Calculations on PdCu14Ge in Amm2 with r2SCAN yield a palladium 4d occupation number per atom of 9.4, a barycentre of the filled part of the Pd 4d band referenced to the Fermi energy of -3.73 eV, a copper 3d occupation number per atom of 9.8, a barycentre of the filled part of the Cu 3d band referenced to the Fermi energy of -3.02 eV, a germanium 4s occupation number per atom of 1.5 and a barycentre of the filled part of the Ge 4s band referenced to the Fermi energy of -9.43 eV.